DFT results

Q: What does r2SCAN give for RbLiF<sub>2</sub> [C2/c]?
A: The C<sub>46</sub> is 0.4 GPa.

Q: What does r²SCAN+rVV10 give for Cs3Y2Br9 [R-3c]?
A: The C<sub>11</sub> is 31.0 GPa, the C<sub>12</sub> is 11.1 GPa, the C<sub>13</sub> is 8.6 GPa, the C<sub>33</sub> is 27.4 GPa, the C<sub>44</sub> is 5.4 GPa and the C<sub>14</sub> is 0.0 GPa.

Q: What does r2SCAN give for Lu4NiGa12 [Im-3m]?
A: The C<sub>11</sub> is 167 GPa, the C<sub>12</sub> is 51.6 GPa and the C<sub>44</sub> is 61.2 GPa.

Task: estimate the r2SCAN result for Sr3Mg2Cu4 [C2/m].
Answer: C<sub>44</sub> 22.7 GPa, C<sub>55</sub> 13.8 GPa, C<sub>66</sub> 18.2 GPa, C<sub>15</sub> -3.3 GPa, C<sub>25</sub> 4.0 GPa and C<sub>35</sub> -0.2 GPa

Task: estimate the r2SCAN result for Sr<sub>2</sub>CuAl<sub>2</sub> [Immm].
Answer: C<sub>44</sub> 16.8 GPa, C<sub>55</sub> 15.1 GPa and C<sub>66</sub> 36.5 GPa

Task: estimate the r2SCAN result for LiEu<sub>3</sub>SiO<sub>4</sub>Cl<sub>3</sub> [Pmna].
Answer: C<sub>44</sub> 29.5 GPa, C<sub>55</sub> 24.7 GPa and C<sub>66</sub> 18.7 GPa

Q: What does r2SCAN give for Ba2Ni2Al [C2/c]?
A: The C<sub>11</sub> is 33.0 GPa, the C<sub>12</sub> is 19.6 GPa, the C<sub>13</sub> is 18.5 GPa, the C<sub>22</sub> is 50.0 GPa, the C<sub>23</sub> is 27.1 GPa and the C<sub>33</sub> is 55.0 GPa.

Task: estimate the r2SCAN result for K-phase YSiO<sub>2</sub>N [C2/c].
Answer: C<sub>11</sub> 178 GPa, C<sub>12</sub> 52.5 GPa, C<sub>13</sub> 116 GPa, C<sub>22</sub> 186 GPa, C<sub>23</sub> 120 GPa and C<sub>33</sub> 279 GPa

Task: estimate the r²SCAN+rVV10 result for Bi<sub>2</sub>PdF<sub>8</sub> [C2/m].
Answer: C<sub>46</sub> -6.4 GPa

Task: estimate the r2SCAN result for MgSiAsP [Cc].
Answer: C<sub>44</sub> 51.9 GPa, C<sub>55</sub> 51.9 GPa, C<sub>66</sub> 34.0 GPa, C<sub>15</sub> -0.1 GPa, C<sub>25</sub> -0.1 GPa and C<sub>35</sub> -1.2 GPa

Task: estimate the r²SCAN+rVV10 result for La<sub>6</sub>IrTe<sub>2</sub> [P-62m].
Answer: C<sub>11</sub> 87.4 GPa, C<sub>12</sub> 40.0 GPa, C<sub>13</sub> 31.8 GPa, C<sub>33</sub> 90.6 GPa and C<sub>44</sub> 35.7 GPa

Q: What does r²SCAN+rVV10 give for Ca4Te2SeS [P2/m]?
A: The C<sub>11</sub> is 89.6 GPa, the C<sub>12</sub> is 25.0 GPa, the C<sub>13</sub> is 31.6 GPa, the C<sub>22</sub> is 89.5 GPa, the C<sub>23</sub> is 31.6 GPa and the C<sub>33</sub> is 83.5 GPa.

Q: What does r2SCAN give for V<sub>2</sub>Co<sub>3</sub>Al [Cmmm]?
A: The C<sub>11</sub> is 373 GPa, the C<sub>12</sub> is 97.4 GPa, the C<sub>13</sub> is 138 GPa, the C<sub>22</sub> is 375 GPa, the C<sub>23</sub> is 150 GPa and the C<sub>33</sub> is 300 GPa.

Task: estimate the r2SCAN result for Ca<sub>2</sub>LaAu<sub>3</sub> [Cmmm].
Answer: C<sub>44</sub> 26.9 GPa, C<sub>55</sub> 26.3 GPa and C<sub>66</sub> 23.8 GPa

Task: estimate the r2SCAN result for MgCu<sub>5</sub> [C2/m].
Answer: C<sub>11</sub> 194 GPa, C<sub>12</sub> 113 GPa, C<sub>13</sub> 73.7 GPa, C<sub>22</sub> 156 GPa, C<sub>23</sub> 111 GPa and C<sub>33</sub> 180 GPa

Q: What does r2SCAN give for V<sub>9</sub>Se<sub>8</sub> [P1]?
A: The C<sub>45</sub> is -1.2 GPa, the C<sub>46</sub> is 8.1 GPa and the C<sub>56</sub> is 3.7 GPa.

Q: What does r2SCAN give for Ba5Mg4Si4 [I4/m] (remark: elastically unstable)?
A: The C<sub>11</sub> is 24.1 GPa, the C<sub>12</sub> is 53.2 GPa, the C<sub>13</sub> is 18.1 GPa, the C<sub>33</sub> is 73.5 GPa, the C<sub>44</sub> is 28.3 GPa and the C<sub>66</sub> is 28.7 GPa.

Q: What does r2SCAN give for YMo3B7 [Pnma]?
A: The C<sub>44</sub> is 210 GPa, the C<sub>55</sub> is 176 GPa and the C<sub>66</sub> is 215 GPa.

Q: What does r2SCAN give for CaZn2F6 [C2/m]?
A: The C<sub>11</sub> is 102 GPa, the C<sub>12</sub> is 52.0 GPa, the C<sub>13</sub> is 55.4 GPa, the C<sub>22</sub> is 132 GPa, the C<sub>23</sub> is 36.9 GPa and the C<sub>33</sub> is 95.1 GPa.

Q: What does r2SCAN give for Ca<sub>8</sub>P<sub>5</sub>Se [I-4]?
A: The C<sub>11</sub> is 107 GPa, the C<sub>12</sub> is 25.4 GPa, the C<sub>13</sub> is 24.2 GPa, the C<sub>33</sub> is 107 GPa, the C<sub>44</sub> is 25.0 GPa and the C<sub>66</sub> is 25.0 GPa.

Task: estimate the r²SCAN+rVV10 and r²SCAN result for Rb3SmP2S8 [P21].
Answer: C<sub>44</sub> 7.0 GPa, C<sub>55</sub> 14.5 GPa, C<sub>66</sub> 11.8 GPa, C<sub>15</sub> 1.5 GPa, C<sub>25</sub> 0.4 GPa and C<sub>35</sub> 4.2 GPa